{"formula": "I4/mmm TiAl3(101) on P63/mmc LiNbO2(0001)", "xc": "r2SCAN+rVV10", "remark": "this method failed a lab check: work of separation", "interface separation energy [J/m²]": 0.71}
{"formula": "I4/mmm Ca4Bi2O(001) on Fm-3m Xe(100)", "xc": "r2SCAN+rVV10", "interface separation energy [J/m²]": 0.137, "minimum distance across the interface d_min [Å]": 3.48, "interface dipole [eV]": 0.329}
{"formula": "Pm-3m TmMg(100) on Fm-3m LaP(100)", "xc": "r2SCAN+rVV10", "remark": "this method failed a lab check: work of separation", "interface separation energy [J/m²]": 1.74}
{"formula": "cubic Ar (100) on a cubic NaF (100) substrate", "xc": "r2SCAN+rVV10", "interface separation energy [J/m²]": 0.131, "minimum distance across the interface d_min [Å]": 3.34, "interface dipole [eV]": -0.105}
{"formula": "tetragonal IrO2 (110) on an orthorhombic Co2Si (100) substrate", "xc": "r2SCAN+rVV10", "interface separation energy [J/m²]": 3.56, "minimum distance across the interface d_min [Å]": 1.82, "work function difference (film minus the substrate) [eV]": 2.02}
{"formula": "tetragonal Mo5Si3 (101) on a monoclinic MoO2 (10-1) substrate", "xc": "r2SCAN+rVV10", "interface separation energy [J/m²]": 2.87, "minimum distance across the interface d_min [Å]": 1.78, "work function difference (film minus the substrate) [eV]": -0.544}
{"formula": "cubic Ta (100) on a hexagonal Nb3Se4 (10-10) substrate", "xc": "r2SCAN+rVV10", "interface separation energy [J/m²]": 2.32, "minimum distance across the interface d_min [Å]": 2.55, "work function difference (film minus the substrate) [eV]": 0.45}
{"formula": "I4/mmm WSi2(101) on I4/mmm Ba2ZrO4(001)", "xc": "r2SCAN+rVV10", "remark": "this method failed a lab check: work of separation", "interface separation energy [J/m²]": 1.35}
{"formula": "Fm-3m Al(111) on Fm-3m Co2MnSn(111)", "xc": "r2SCAN+rVV10", "interface separation energy [J/m²]": 4.51, "minimum distance across the interface d_min [Å]": 2.27, "work function difference (film minus the substrate) [eV]": -0.0151}
{"formula": "TiSi2 (010) [Fddd] on an orthorhombic Cr3C2 (001) substrate", "xc": "r2SCAN+rVV10", "interface separation energy [J/m²]": 3.93, "minimum distance across the interface d_min [Å]": 1.98, "work function difference (film minus the substrate) [eV]": -0.58}
{"formula": "cubic RhSi (111) on a hexagonal ScAl3C3 (0001) substrate", "xc": "r2SCAN+rVV10", "remark": "this method failed a lab check: work of separation", "interface separation energy [J/m²]": 3.24}
{"formula": "cubic InAs (110) on a hexagonal Li3N (10-10) substrate", "xc": "r2SCAN+rVV10", "interface separation energy [J/m²]": 0.772, "minimum distance across the interface d_min [Å]": 2.19, "interface dipole [eV]": 1.57}